* PuBrF2 [Cmcm]: r2SCAN magnetic polarization J 0.76 T
* orthorhombic Ca8MgGa2 [#71]: r2SCAN magnetic polarization J 0.020 T, spin polarization at the Fermi level 4 %
* monoclinic Sr2InPuO6 [#14]: r²SCAN+U magnetic polarization J 0.24 T
* orthorhombic NiCoFeO4 [#74]: r²SCAN+U magnetic polarization J 0.51 T
* tetragonal Pa3Pu2O9 [#119]: r²SCAN+U magnetic polarization J 0.74 T, spin polarization at the Fermi level 97 %
* monoclinic Am2(CN2)Cl2 [#12]: r2SCAN magnetic polarization J 1.14 T
* hexagonal LaCeH2I4 [#187]: r²SCAN+rVV10 magnetic polarization J 0.049 T
* cubic U3Co3Sb4 [#220]: r2SCAN magnetic polarization J 0.17 T, spin polarization at the Fermi level 100 %
* orthorhombic YTiFe11C [#44]: r2SCAN magnetic polarization J 1.64 T, spin polarization at the Fermi level 5 %
* rhombohedral Cu2Fe3PdO8 [#166]: r²SCAN+U magnetic polarization J 1.07 T, spin polarization at the Fermi level 100 %
* tetragonal Mn3CoNi12 [#123]: r2SCAN magnetic polarization J 1.39 T, spin polarization at the Fermi level -57 %
* monoclinic Na2NiIO6 [#12]: r2SCAN magnetic polarization J 0.32 T, spin polarization at the Fermi level -100 %